Simulation summary

crystal & symmetry & method & result \\
\hline
YMg$_{3}$Cu$_{3}$ & #176 & r2SCAN meta-GGA & avg. Bader charge (Y) 1.62 e; avg. Bader charge (Mg) 1.32 e; avg. Bader charge (Cu) -1.86 e \\
ZrP$_{2}$S$_{6}$ & #43 & r²SCAN+rVV10 & avg. Bader charge (Zr) 2.19 e; avg. Bader charge (P) 1.33 e; avg. Bader charge (S) -0.81 e \\
Cu$_{3}$MgO$_{4}$ & #25 & r²SCAN+U & avg. Bader charge (Cu) 1.15 e; avg. Bader charge (Mg) 1.76 e; avg. Bader charge (O) -1.30 e \\
Ca$_{4}$C$_{3}$S & #160 & r²SCAN+rVV10 & avg. Bader charge (Ca) 1.16 e; avg. Bader charge (C) -1.02 e; avg. Bader charge (S) -1.59 e \\
RbK2IF8 & I-4m2 & r2SCAN meta-GGA & avg. Bader charge (Rb) 0.91 e; avg. Bader charge (K) 0.91 e; avg. Bader charge (I) 3.01 e; avg. Bader charge (F) -0.72 e \\
Rh$_{2}$PtIn$_{3}$ & #164 & r2SCAN meta-GGA & avg. Bader charge (Rh) -0.65 e; avg. Bader charge (Pt) -1.01 e; avg. Bader charge (In) 0.77 e \\
CaCuSi$_{3}$ & #107 & r2SCAN meta-GGA & avg. Bader charge (Ca) 1.41 e; avg. Bader charge (Cu) -0.54 e; avg. Bader charge (Si) -0.29 e \\
Mg3Pt4Sn & I4/mmm & r2SCAN meta-GGA & avg. Bader charge (Mg) 1.63 e; avg. Bader charge (Pt) -1.40 e; avg. Bader charge (Sn) 0.72 e \\
potassium hexanitroruthenate(II) & #148 & r2SCAN meta-GGA & avg. Bader charge (K) 0.90 e; avg. Bader charge (Ru) 1.30 e; avg. Bader charge (N) 0.42 e; avg. Bader charge (O) -0.62 e \\
Ca$_{2}$Si$_{9}$B$_{36}$C & #8 & r2SCAN meta-GGA & avg. Bader charge (Ca) 1.44 e; avg. Bader charge (Si) 1.18 e; avg. Bader charge (B) -0.31 e; avg. Bader charge (C) -2.41 e \\
Pd$_{14}$PtZn & #38 & r2SCAN meta-GGA & avg. Bader charge (Pd) -0.02 e; avg. Bader charge (Pt) -0.32 e; avg. Bader charge (Zn) 0.64 e \\
Ca$_{2}$CoRhSn$_{4}$ & #38 & r2SCAN meta-GGA & avg. Bader charge (Ca) 1.36 e; avg. Bader charge (Co) -0.61 e; avg. Bader charge (Rh) -1.17 e; avg. Bader charge (Sn) -0.23 e \\